{"compound": "Ag₂SbPS₄", "space_group": "Cm, monoclinic", "method": "r2SCAN meta-GGA", "single-crystal elastic constant C11 [GPa]": 26.9, "single-crystal elastic constant C12 [GPa]": 14.0, "single-crystal elastic constant C13 [GPa]": 23.9, "single-crystal elastic constant C22 [GPa]": 45.3, "single-crystal elastic constant C23 [GPa]": 15.6, "single-crystal elastic constant C33 [GPa]": 73.5}
{"compound": "intermetallic Cu₂CoAl₄", "space_group": "P4/mmm, tetragonal", "method": "HSE06 hybrid DFT", "lowest zone-centre optic mode frequency (negative when imaginary) [cm-1]": 139.9}
{"compound": "La2Co3", "space_group": "Immm", "method": "r2SCAN meta-GGA", "La 5d orbital occupancy per atom": 2.5, "E_F-referenced center of mass of the occupied La 5d partial DOS [eV]": -2.03, "La 4f orbital occupancy per atom": 0.2, "E_F-referenced center of mass of the occupied La 4f partial DOS [eV]": -1.52, "Co 3d orbital occupancy per atom": 7.7, "E_F-referenced center of mass of the occupied Co 3d partial DOS [eV]": -2.30}
{"compound": "Tm4S3", "space_group": "R-3m", "system": "(01-18) surface", "method": "r2SCAN meta-GGA", "remark": "on (01−18), with the saddle 0.28 eV below the gas", "r²SCAN barrier height E_b for dissociative chemisorption of gaseous NH₃ [eV]": 0.00}
{"compound": "Y3Mg3IrCuAl", "space_group": "P-6", "method": "PBEsol + spin-orbit coupling", "Drude plasma energy [eV]": 3.0, "Fermi-surface rms of the electron group velocity [×10⁶ m/s]": 0.30, "DOS at E_F summed over both spin channels [per eV per atom]": 0.82, "λ_e-ph": 0.43, "electron–phonon transport coupling constant λ_tr": 0.53, "energy below which phonons contribute 50% of the transport coupling constant λ_tr [meV]": 12}
{"compound": "intermetallic La₂GaAl", "space_group": "P4/mmm, tetragonal", "method": "r2SCAN meta-GGA", "abs(C_Q) for Ga [MHz]": 0.408, "highest NQR transition frequency for Ga [MHz]": 0.204, "aluminum electric field gradient (V_zz) [×10²¹ V/m²]": -0.09, "η of the EFG at Al": 0.00, "abs(C_Q) for Al [MHz]": 0.311, "highest NQR transition frequency for Al [MHz]": 0.093}
{"compound": "magnesium zinc selenide MgZn₂Se₃", "space_group": "Cc, monoclinic", "method": "r2SCAN meta-GGA", "G [GPa]": 24.5, "Young's modulus [GPa]": 64.6, "Poisson's ratio (μ)": 0.32, "density ρ [g/cm3]": 4.54, "B [GPa]": 59.3, "universal elastic anisotropy (A_U)": 0.88}
{"compound": "M-fergusonite TmNbO₄", "method": "HSE06 hybrid DFT", "remark": "4f levels left out", "calculated min. direct gap [eV]": 5.39}
{"compound": "Cd4SnSe3Te2", "space_group": "R3m", "method": "TM", "remark": "doubtful: it includes the strain energy of another functional's geometry", "formation energy from the elements [eV atom⁻¹]": -0.4}
{"compound": "intermetallic VNi₁₄Zn", "space_group": "P4/mmm, tetragonal", "method": "r2SCAN meta-GGA", "atomic volume [Å^3/atom]": 11}
{"compound": "Y2Ni2Ga", "space_group": "Immm", "method": "r2SCAN meta-GGA", "width of the energy range where the principal components of Re ε differ in sign [eV]": 0.00, "average imaginary part of the interband relative permittivity (800–2500 nm)": 33}
{"compound": "Li5ReO6", "space_group": "C2/m", "system": "Re vacancy", "method": "r2SCAN with HSE06 band edges", "ZPL position for hole capture by a center of charge +1 [eV]": 2.02, "Franck–Condon shift for hole capture at charge +1 [eV]": 1.06, "mean phonon energy ħω for hole capture at q = +1 [meV]": 77, "classical barrier for nonradiative hole capture in charge state +1 [eV]": 0.22, "peak emission energy E_em for hole capture at charge +1 (if radiative) [eV]": 0.96, "luminescence band width at 300 K for capture of a hole by the defect with charge +1 [eV]": 0.71}